First-principles data

BIBO (BiB3O6), holes by HSE06+SOC → Seebeck coefficient at 900 K (doping 1e+18 per cm³) 755 μV/K, Seebeck coefficient at 900 K (doping 1e+19 per cm³) 557 μV/K, Seebeck coefficient at 900 K (doping 1e+20 per cm³) 359 μV/K, Seebeck coefficient at 900 K (doping 1e+21 per cm³) 170 μV/K
HgP2 [Pna2_1, orthorhombic], holes by r²SCAN+SOC → Seebeck coefficient at 900 K (doping 1e+18 per cm³) 729 μV/K, Seebeck coefficient at 900 K (doping 1e+19 per cm³) 533 μV/K, Seebeck coefficient at 900 K (doping 1e+20 per cm³) 339 μV/K, Seebeck coefficient at 900 K (doping 1e+21 per cm³) 168 μV/K
BaHI [P4/nmm, tetragonal], holes by HSE06+SOC → Seebeck coefficient at 900 K (doping 1e+18 per cm³) 625 μV/K, Seebeck coefficient at 900 K (doping 1e+19 per cm³) 428 μV/K, Seebeck coefficient at 900 K (doping 1e+20 per cm³) 244 μV/K, Seebeck coefficient at 900 K (doping 1e+21 per cm³) 117 μV/K
BaBiO(AsO4) [P-1, triclinic], electrons by HSE06+SOC → Seebeck coefficient at 900 K (doping 1e+18 per cm³) -725 μV/K, Seebeck coefficient at 900 K (doping 1e+19 per cm³) -526 μV/K, Seebeck coefficient at 900 K (doping 1e+20 per cm³) -329 μV/K, Seebeck coefficient at 900 K (doping 1e+21 per cm³) -137 μV/K
Bi2(CO3)3 [I2_13, cubic], holes by r²SCAN+SOC → Seebeck coefficient at 900 K (doping 1e+18 per cm³) 776 μV/K, Seebeck coefficient at 900 K (doping 1e+19 per cm³) 578 μV/K, Seebeck coefficient at 900 K (doping 1e+20 per cm³) 380 μV/K, Seebeck coefficient at 900 K (doping 1e+21 per cm³) 184 μV/K
Nb2Co2GaSb [I-42d, tetragonal], electrons by r²SCAN+SOC (remark: The undoped crystal's own electrons and holes change the coefficient by 10 μV/K or more up to 10¹⁹ per cm³ at 900 K, and the second set's often at heavier doping and lower temperature too. Those values hang on the gap, and on giving electrons and holes the same relaxation time. HSE06 gives these bands a gap of 1.22 eV) → Seebeck coefficient at 900 K (doping 1e+18 per cm³) -400 μV/K, Seebeck coefficient at 900 K (doping 1e+19 per cm³) -568 μV/K, Seebeck coefficient at 900 K (doping 1e+20 per cm³) -382 μV/K, Seebeck coefficient at 900 K (doping 1e+21 per cm³) -200 μV/K
CuHg2AlTe4 [Pmn2_1, orthorhombic], electrons by HSE06+SOC → Seebeck coefficient at 900 K (doping 1e+18 per cm³) -342 μV/K, Seebeck coefficient at 900 K (doping 1e+19 per cm³) -177 μV/K, Seebeck coefficient at 900 K (doping 1e+20 per cm³) -123 μV/K
CuNbO3 [C2/m, monoclinic], electrons by r²SCAN+SOC (remark: The undoped crystal's own electrons and holes change the coefficient by 10 μV/K or more up to 10¹⁸ per cm³ at 900 K, and the second set's often at heavier doping and lower temperature too. Those values hang on the gap, and on giving electrons and holes the same relaxation time. r2SCAN usually makes a gap too narrow. HSE06 gives these bands a gap of 2.19 eV) → Seebeck coefficient at 900 K (doping 1e+18 per cm³) -542 μV/K, Seebeck coefficient at 900 K (doping 1e+19 per cm³) -562 μV/K, Seebeck coefficient at 900 K (doping 1e+20 per cm³) -372 μV/K, Seebeck coefficient at 900 K (doping 1e+21 per cm³) -164 μV/K
HgZn3O4 [Pmn21], electrons by r²SCAN+SOC (remark: The undoped crystal's own electrons and holes change the coefficient by 10 μV/K or more up to 10¹⁸ per cm³ at 300 K, up to 10¹⁹ at 600 K and up to 10¹⁹ at 900 K, and the second set's often at heavier doping and lower temperature too. Those values hang on the gap, and on giving electrons and holes the same relaxation time. r2SCAN usually makes a gap too narrow. HSE06 gives these bands a gap of 1.22 eV) → Seebeck coefficient at 900 K (doping 1e+18 per cm³) -96 μV/K, Seebeck coefficient at 900 K (doping 1e+19 per cm³) -104 μV/K, Seebeck coefficient at 900 K (doping 1e+20 per cm³) -77 μV/K
K2AgSb [Cmcm, orthorhombic], electrons by HSE06+SOC → Seebeck coefficient at 900 K (doping 1e+18 per cm³) -568 μV/K, Seebeck coefficient at 900 K (doping 1e+19 per cm³) -372 μV/K, Seebeck coefficient at 900 K (doping 1e+20 per cm³) -197 μV/K, Seebeck coefficient at 900 K (doping 1e+21 per cm³) -107 μV/K
HfNb3O6 [R-3, rhombohedral], holes by HSE06+SOC → Seebeck coefficient at 900 K (doping 1e+18 per cm³) 746 μV/K, Seebeck coefficient at 900 K (doping 1e+19 per cm³) 548 μV/K, Seebeck coefficient at 900 K (doping 1e+20 per cm³) 349 μV/K, Seebeck coefficient at 900 K (doping 1e+21 per cm³) 152 μV/K
NaNbO2 [P6_3/mmc, hexagonal], holes by HSE06+SOC → Seebeck coefficient at 900 K (doping 1e+18 per cm³) 603 μV/K, Seebeck coefficient at 900 K (doping 1e+19 per cm³) 405 μV/K, Seebeck coefficient at 900 K (doping 1e+20 per cm³) 216 μV/K, Seebeck coefficient at 900 K (doping 1e+21 per cm³) 84 μV/K